HSE06 gives YGaN$_2$ (P3m1, no. 156) a cell volume V (4 atoms) of 58.97 Å³ and a volume per atom of 14.74 Å³.

LDA predicts that Nb8CN5 (C222) has a unit cell volume (28 atoms) of 325.1 Å³ and a volume per atom of 11.61 Å³.

PET-MAD-S 1.6 (machine-learned potential) predicts that CaAg2Se4 (I41/a) (remark: doubtful: it relaxed to a cell whose proportions differ from the given one's by over 8%) has a cell volume V (28 atoms) of 712.8 Å³ and a volume per atom of 25.46 Å³.

r2SCAN predicts that Ti$_2$VC$_3$ (Immm, no. 71) has a cell volume V of 116.2 Å³ and a number of formula units Z of 2.

PET-MAD-S 1.6+D3(BJ) (machine-learned potential) gives BiAsTe$_2$S (P2/m, no. 10) a cell volume V (Z = 2) of 291.1 Å³ and a volume per atom of 29.11 Å³.

r2SCAN predicts that In4AlP3As2 (Imm2) has a volume of the conventional unit cell (20 atoms) of 511.9 Å³ and a volume per atom of 25.60 Å³.

MACE-MPA-0 (machine-learned potential) gives WPd$_4$ (I4/m, no. 87) a cell volume (Z = 2) of 152.5 Å³ and a volume per atom of 15.25 Å³.

HSE12 predicts that GaBNAs (Pmc2$_1$, no. 26) has a unit cell volume of 100.5 Å³, a number of formula units Z of 2 and a volume per atom of 12.57 Å³.

r2SCAN+rVV10 gives YMoIBr5 (F222) a unit-cell volume (64 atoms) of 2733 Å³.

PBE gives Ta$_2$PSbS$_2$ (Cm, no. 8) a volume of the conventional unit cell of 234.6 Å³ and a number of atoms in the cell of 12.

PBE+D3(BJ) predicts that half-Heusler MgAuSn (F$\bar{4}$3m, no. 216) has a conventional cell volume of 269.6 Å³ and a number of atoms in the cell of 12.

r2SCAN gives PbHgTe$_2$ (C2/m, no. 12) a cell volume V of 759.2 Å³, a number of formula units Z of 6 and a volume per atom of 31.63 Å³.

r2SCAN predicts that Ba2Eu(BO3)2 (Cm) has a unit cell volume of 327.4 Å³, a number of atoms in the cell of 22 and a volume per atom of 14.88 Å³.

r2SCAN+rVV10 predicts that fcc Ca has a cell volume of 170.6 Å³ and a number of atoms in the cell of 4.

PBEsol gives β-Li$_3$AsO$_4$ a volume of the unit cell of 166.6 Å³ and a number of atoms in the cell of 16.

PBE predicts that LaCuOS (P4/nmm, no. 129) has a unit-cell volume (Z = 2) of 136.7 Å³ and a volume per atom of 17.09 Å³.

r2SCAN predicts that Sc$_3$GaS (Cmcm, no. 63) has a unit-cell volume (20 atoms) of 402.0 Å³.

PET-OMat-S (machine-learned potential) predicts that Ta$_4$Rh$_3$ (P6/mmm, no. 191) has a unit cell volume (Z = 1) of 115.4 Å³ and a volume per atom of 16.48 Å³.

vdW-DF-C09 predicts that Li$_5$ZnCu (C2, no. 5) has a unit cell volume (14 atoms) of 207.3 Å³.

rigid-ion Morse (force field) gives Mg$_3$CaO$_4$ (Pmmm, no. 47) a volume of the unit cell of 85.65 Å³, a number of formula units Z of 1 and a volume per atom of 10.71 Å³.

r2SCAN predicts that La$_3$BiO$_4$Cl$_4$ (I4mm, no. 107) has a unit cell volume (Z = 2) of 465.8 Å³ and a volume per atom of 19.41 Å³.

HSE06 predicts that CsLiLu2O4 (R-3m) has a unit cell volume (hexagonal axes) of 349.9 Å³ and a number of formula units Z of 3.

revPBE predicts that PbSrTi$_2$O$_6$ (P4/mmm, no. 123) has a volume of the unit cell (10 atoms) of 126.1 Å³.

PBEsol gives CdZnSSe (Pmc21) a volume of the unit cell of 187.6 Å³, a number of formula units Z of 2 and a volume per atom of 23.44 Å³.